Calculated properties

As measured, unstrained Sb2Se2Te (hexagonal, R-3m) has a = 4.12, c = 29.5 Å (single crystal, approximate, end of single-phase solid solution range). PBE+D3(BJ) predicts that Sb$_{2}$Se$_{2}$Te (space group R-3m, no. 166) (-0.5% strain applied along the [1-100] axis) has a lattice parameter a of 4.095 Å, a cell parameter along the c axis of 28.63 Å, a density of 6.317 g/cm^3, an average distance from each atom to its closest neighbor of 2.876 Å, a shortest Te–X distance (X in the first shell) of 3.131 Å and a maximum distance from Te to its first-shell neighbors of 3.131 Å.
r2SCAN meta-GGA gives KAlF4 (space group Amm2) an electronic contribution to the dielectric constant of 1.87, a frequency of the lowest-lying optic mode at the zone centre of 106 1/cm, a highest Γ-point phonon frequency including LO–TO splitting of 791 1/cm and an average frequency of the IR-active modes of 176 1/cm.
DFT (PBEsol) gives AlBAs$_{2}$ (space group R3m, no. 160) a conduction-band effective mass of 0.32 m_e.
r²SCAN+rVV10 predicts that MgIn2Se4 (space group R-3m) has a heat of formation of -0.92 eV per atom.
r2SCAN meta-GGA predicts that SbBO$_{3}$ (space group P2$_{1}$/c, no. 14) (remark: without LO-TO splitting) has a highest phonon wavenumber at q = 0 (without LO–TO splitting) of 1389 1/cm.
r2SCAN meta-GGA predicts that FeNb3Se6 (space group P6322) has a magnetic moment of 0.00 μB/atom.
DFT (PBE) predicts that Pd3Tl2Se2 (space group R-3m) has a density of 9.57 g/cm^3, an energy relative to competing phases of -16 meV atom⁻¹, a cohesive energy E$_{c}$ of 3.26 eV per atom and a D(E$_{F}$) of 0.54 per eV per atom.
DFT (PBE) gives TiMoS$_{2}$ (space group P-3m1, no. 164) a density of 5.90 g/cm^3, an energy relative to competing phases of 199 meV atom⁻¹, a cohesive energy E$_{c}$ of 5.32 eV per atom and a D(E$_{F}$) of 0.66 per eV per atom.